First-principles data

DFT-r2SCAN gives Hf2Ni2Bi [P4/mbm, #127] a volume of the unit cell (10 atoms) of 174.6 Å³.
DFT-r2SCAN predicts that Cs2TcF6 [P-3m1] has a volume of the unit cell of 167.1 Å³, a number of formula units Z of 1 and a volume per atom of 18.56 Å³.
r²SCAN+rVV10 predicts that Zn2SiO4 phase II has a volume of the unit cell of 314.2 Å³ and a number of atoms in the cell of 28.
DFT-PBEsol predicts that Re2CrMoO12 [I4/mmm, #139] has a volume of the unit cell of 410.8 Å³ and a number of atoms in the cell of 32.
optB88-vdW predicts that CaAsP2 [C2/m, #12] has a volume of the unit cell (Z = 4) of 345.4 Å³ and a volume per atom of 21.59 Å³.
DFT (LDA) gives Pb2ZrSnO6 [Amm2] a volume of the unit cell of 272.3 Å³ and a number of atoms in the cell of 20.
r²SCAN+rVV10 gives MgTiN2 [I-42d, #122] a volume of the unit cell (Z = 4) of 198.6 Å³ and a volume per atom of 12.41 Å³.
DFT-r2SCAN predicts that La2Co2Ge [R-3m, #166] has a volume of the unit cell (hexagonal axes, 15 atoms) of 367.3 Å³.
DFT-PBE predicts that Ta3ReRu2 [P-3m1, #164] has a volume of the unit cell (Z = 1) of 96.78 Å³.
r²SCAN+rVV10 gives Ca3GeS4 [R3m] a volume of the unit cell (hexagonal axes) of 544.8 Å³, a number of atoms in the cell of 24 and a volume per atom of 22.70 Å³.
DFT-PBEsol gives KNbS3 [R-3] a volume of the unit cell (hexagonal axes, Z = 6) of 745.4 Å³.
DFT-r2SCAN predicts that HfNb3GaC3 [P3m1] has a volume of the unit cell (8 atoms) of 105.1 Å³.
DFT-r2SCAN gives Fe2Os [P-3m1, #164] a volume of the unit cell of 75.90 Å³ and a number of atoms in the cell of 6.
DFT-r2SCAN predicts that HfNb3In2 [P1, #1] has a volume of the unit cell of 236.1 Å³ and a number of formula units Z of 2.
DFT-r2SCAN gives In4N2PAs [I-4, #82] a volume of the unit cell (Z = 2) of 328.9 Å³.
HISS predicts that Ti2NiPtGe2 [P-4m2, #115] has a volume of the unit cell of 95.17 Å³ and a number of formula units Z of 1.
r²SCAN+D3(BJ)-ATM+SOC gives HfNbPd [P4/nmm, #129] a volume of the unit cell (6 atoms) of 107.4 Å³.
DFT-PBEsol predicts that ZrHfSiGe [Pmm2, #25] has a volume of the unit cell of 143.8 Å³ and a number of formula units Z of 2.
DFT-PBE predicts that Ta7Ni6Os3B2 [Amm2, #38] has a volume of the unit cell (36 atoms) of 487.4 Å³.
DFT-r2SCAN predicts that SnSi7 [I-42m, #121] has a volume of the unit cell (16 atoms) of 346.2 Å³.
rev-vdW-DF2 gives TlI-type SnS a volume of the unit cell of 192.8 Å³, a number of formula units Z of 4 and a volume per atom of 24.10 Å³.
DFT-r2SCAN gives NaSnS2 [R-3m, #166] a volume of the unit cell (hexagonal axes) of 264.6 Å³ and a number of formula units Z of 3.
r²SCAN+SOC gives Cs2TiCl6 [P-3m1, #164] a volume of the unit cell of 268.8 Å³ and a number of formula units Z of 1.
PET-OMat-S (machine-learned potential) gives SrTeV2O8 [C2/m, #12] a volume of the unit cell of 396.9 Å³ and a number of atoms in the cell of 24.